First-principles data

Calculations on FeWP<sub>2</sub> (space group P6<sub>3</sub>/mmc, #194) with PBEsol+DMFT yield a Sommerfeld coefficient γ of 7.360 mJ/(mol K²).
Calculations on EuZnSb2 (space group P4/nmm) with r2SCAN+rVV10 yield an energy above the hull (EAH) of 0.0 meV atom⁻¹, a cohesive energy per atom of 3.13 eV atom⁻¹, an electronic density of states at the Fermi level N(E<sub>F</sub>) of 0.34 per eV per atom, a band-structure Sommerfeld coefficient γ<sub>band</sub> of 3.16 mJ/(mol K²), a density of 7.47 g cm⁻³ and a ΔE<sub>f</sub> with SOC of -0.715 eV atom⁻¹.
With r²SCAN, we obtain for Rh<sub>6</sub>PtGa (space group C2/m, #12) an energy above the hull (EAH) of 25 meV atom⁻¹, a cohesive energy per atom of 5.33 eV atom⁻¹, an electronic density of states at the Fermi level N(E<sub>F</sub>) of 1.16 per eV per atom, a band-structure Sommerfeld coefficient γ<sub>band</sub> of 21.84 mJ/(mol K²), a density of 13.14 g cm⁻³ and a ΔE<sub>f</sub> with SOC of -0.182 eV atom⁻¹.
With r²SCAN, we obtain for Cu3(PO4)2 (space group P-1) a C<sub>V</sub> at 50 K of 34 J/(mol K), a C<sub>V</sub> at 100 K of 90 J/(mol K), a C<sub>V</sub> at 200 K of 170 J/(mol K), a C<sub>V</sub> at 298 K of 218 J/(mol K), a C<sub>V</sub> at 600 K of 285 J/(mol K) and a C<sub>V</sub> at 1000 K of 308 J/(mol K).
With r²SCAN, we obtain for FeRuRhGa (space group F-43m) an energy above the hull (EAH) of 0.0 meV atom⁻¹, a cohesive energy per atom of 5.22 eV atom⁻¹, an electronic density of states at the Fermi level N(E<sub>F</sub>) of 0.38 per eV per atom, a band-structure Sommerfeld coefficient γ<sub>band</sub> of 3.56 mJ/(mol K²) and a density of 10.28 g cm⁻³.
With r2SCAN+rVV10, we obtain for glassy Ti-Te-O (cation ratio Ti:Te = 85:15) (remark: a learned potential made the glass) a S<sub>vib</sub> at T = 300 K of 2.15 k_B per atom and a zero-point vibrational energy (ZPVE) of 73.1 meV atom⁻¹.
Calculations on BaHfCuAs<sub>3</sub> (space group Cmcm, #63) with r²SCAN yield an energy above the hull (EAH) of 20 meV atom⁻¹, a cohesive energy per atom of 4.36 eV atom⁻¹, an electronic density of states at the Fermi level N(E<sub>F</sub>) of 0.17 per eV per atom, a band-structure Sommerfeld coefficient γ<sub>band</sub> of 2.46 mJ/(mol K²), a density of 6.95 g cm⁻³ and a ΔE<sub>f</sub> with SOC of -0.877 eV atom⁻¹.
Calculations on ScMgSn3 (space group Pbcm) with r²SCAN yield an energy above the hull (EAH) of 69 meV atom⁻¹, a cohesive energy per atom of 3.40 eV atom⁻¹, an electronic density of states at the Fermi level N(E<sub>F</sub>) of 0.45 per eV per atom, a band-structure Sommerfeld coefficient γ<sub>band</sub> of 5.35 mJ/(mol K²), a density of 5.97 g cm⁻³ and a ΔE<sub>f</sub> with SOC of -0.293 eV atom⁻¹.
Calculations on Ge<sub>4</sub>Se<sub>3</sub>S (space group P-1, #2) with r2SCAN+rVV10 yield a S<sub>vib</sub> at 50 K of 44.0 J/(mol K), a S<sub>vib</sub> at 100 K of 117.6 J/(mol K), a S<sub>vib</sub> at 200 K of 229.6 J/(mol K), a S<sub>vib</sub> at 298 K of 303.2 J/(mol K), a S<sub>vib</sub> at 600 K of 439.2 J/(mol K) and a S<sub>vib</sub> at 1000 K of 540.8 J/(mol K).
With harmonic phonons (r2SCAN+U, with PBEsol+U's Born charges), we obtain for CaV<sub>2</sub>O<sub>4</sub> (space group P2<sub>1</sub>, #4) a ratio of upper to lower edge of the lowest phonon band gap (r2SCAN+U, 1 if no gap) of 1, a zero-point energy (r2SCAN+U) of 67.3 meV atom⁻¹, a S<sub>vib</sub> (298 K, r2SCAN+U) of 121.1 J/(mol K) and a vibrational heat capacity C<sub>v</sub> at 298 K from r2SCAN+U harmonic phonons of 133.7 J/(mol K).
With r²SCAN, we obtain for Ba<sub>3</sub>LaIrO<sub>6</sub> (space group R-3c, #167) a S<sub>vib</sub> at 50 K of 30 J/(mol K), a S<sub>vib</sub> at 100 K of 96 J/(mol K), a S<sub>vib</sub> at 200 K of 212 J/(mol K), a S<sub>vib</sub> at 298 K of 301 J/(mol K), a S<sub>vib</sub> at 600 K of 478 J/(mol K) and a S<sub>vib</sub> at 1000 K of 615 J/(mol K).
With r²SCAN, we obtain for KAu (space group Pm-3m, #221) an energy above the hull (EAH) of 32 meV atom⁻¹, a cohesive energy per atom of 2.44 eV atom⁻¹, an electronic density of states at the Fermi level N(E<sub>F</sub>) of 0.018 per eV per atom, a band-structure Sommerfeld coefficient γ<sub>band</sub> of 0.08 mJ/(mol K²), a density of 6.48 g cm⁻³ and a ΔE<sub>f</sub> with SOC of -0.244 eV atom⁻¹.